Formula	Symmetry	Theory	Remark	Result
monoclinic Sn3Ge7Pb2	#8	PBEsol	-	cell volume 681.2 Å³; number of formula units Z 2; volume per atom 28.38 Å³
GdSnTe	P4/nmm	r2SCAN+rVV10	-	cell volume (6 atoms) 170.0 Å³
tetragonal NaGaTe2	#122	r2SCAN	-	cell volume 541.9 Å³; number of atoms in the cell 16; volume per atom 33.87 Å³
hexagonal MoGe2	#180	PBEsol	-	cell volume (9 atoms) 133.5 Å³; volume per atom 14.83 Å³
orthorhombic Ti3GeO8	#47	SevenNet-0 (machine-learned potential)	-	cell volume 125.8 Å³; number of formula units Z 1; volume per atom 10.48 Å³
orthorhombic MgRuIn	#47	HISS	-	cell volume 59.74 Å³; number of formula units Z 1
rhombohedral NbCoAl10	#148	PET-OMat-S (machine-learned potential)	-	cell volume (hexagonal axes, Z = 3) 558.3 Å³
VCo2Al	Fm-3m	AM05	-	cell volume 183.4 Å³; number of atoms in the cell 16
PdGeS4	P2/m	vdW-DF-cx	-	cell volume (6 atoms) 116.6 Å³
tetragonal Ca4AsI5	#139	PBE+D3(BJ)	-	cell volume (20 atoms) 780.9 Å³
orthorhombic P2O5	#43	r2SCAN	-	cell volume (56 atoms) 708.4 Å³
rhombohedral Y8NTe3S3	#166	r2SCAN+rVV10	-	cell volume (hexagonal axes) 1129 Å³; number of formula units Z 3
cubic Ba2ZrHfO6	#225	PBEsol	-	cell volume 581.4 Å³; number of formula units Z 4
cubic Sc4PtAl	#216	r2SCAN	-	cell volume (Z = 16) 2046 Å³
orthorhombic NdTiTe3	#62	r2SCAN+rVV10	-	cell volume (Z = 8) 1154 Å³
sphalerite ZnSe	-	PBEsol	-	cell volume 179.2 Å³; number of formula units Z 4
monoclinic PtMnSe4	#10	r2SCAN+rVV10	not the ground state	cell volume (Z = 1) 127.2 Å³; volume per atom 21.20 Å³
In2Ga2BSb5	I-4m2	WC	-	cell volume (20 atoms) 580.7 Å³
rhombohedral Mg2PH	#166	vdW-DF	-	cell volume (hexagonal axes, 12 atoms) 257.2 Å³
monoclinic InGaSb4	#8	r2SCAN+rVV10	-	cell volume 4850 Å³; number of formula units Z 26; volume per atom 31.09 Å³
triclinic Mg4SnGe3N8	#1	PBEsol	-	cell volume 196.9 Å³; number of atoms in the cell 16; volume per atom 12.31 Å³
Al2Ga6TeS5Se2	Cm	rev-vdW-DF2	-	cell volume 762.2 Å³; number of atoms in the cell 32
TiRuRhSn	F-43m	r2SCAN	-	cell volume (16 atoms) 247.9 Å³; volume per atom 15.49 Å³
CoPSe	Pca21	r2SCAN	-	cell volume (12 atoms) 174.4 Å³